[HSE06] KMnTiS3 (P-1): calculated Eg (direct) = 1.80 eV
[HSE06] KLiNp2Br8 (P-1, No. 2): calculated Eg (direct) = 3.18 eV